Calculated properties

## Ag2TeS [Cmc21], holes
r2SCAN + spin-orbit coupling results
remark: The undoped crystal's own electrons and holes change the coefficient by 10 μV/K or more up to 10²⁰ per cm³ at 300 K, up to 10²⁰ at 600 K and up to 10²¹ at 900 K, and the second set's often at heavier doping and lower temperature too. Those values, of which some even have their sign reversed, hang on the overlap, and on giving electrons and holes the same relaxation time. r2SCAN can close a real gap. HSE06 gives these bands no gap
(PF/τ)_max (300 K): 0.92 ×10¹⁰ W/(m K² s)
(PF/τ)_max (600 K): 2.3 ×10¹⁰ W/(m K² s)
(PF/τ)_max (900 K): 3.2 ×10¹⁰ W/(m K² s)

## YNbPd2Sn2 [Pmn21], holes
r2SCAN + spin-orbit coupling results
remark: The undoped crystal's own electrons and holes change the coefficient by 10 μV/K or more up to 10¹⁹ per cm³ at 600 K and up to 10²⁰ at 900 K, and the second set's often at heavier doping and lower temperature too. Those values, of which some even have their sign reversed, hang on the gap, and on giving electrons and holes the same relaxation time. HSE06 gives these bands a gap of 0.54 eV
(PF/τ)_max (300 K): 8.1 ×10¹⁰ W/(m K² s)
(PF/τ)_max (600 K): 25 ×10¹⁰ W/(m K² s)
(PF/τ)_max (900 K): 39 ×10¹⁰ W/(m K² s)